Calculated properties

Compound; Space group; Case; Theory; Result
BiInS3 (100) surface; P21/m; outermost layer S, subsurface InS; r2SCAN+rVV10; outer atoms move out from slab middle (S) -0.04 Å
AgCdAlS3; Cm; -; HSE06 hybrid DFT; calculated smallest direct gap 2.063 eV
KHS4; P-1; -; r2SCAN+rVV10; "hole mass (at 21° from the normal to the bc plane) 3.0 m_e; hole mass (at 15° from [01−1]) 11 m_e; hole mass (at 21° from b) 13 m_e"
BiCm3O3; C2/m; -; r2SCAN shifted to the HSE06 gap; "direct absorption at 589 nm 23 per μm; efficiency of an ideal solar cell 0.5 μm thick by direct absorption 13.2 %"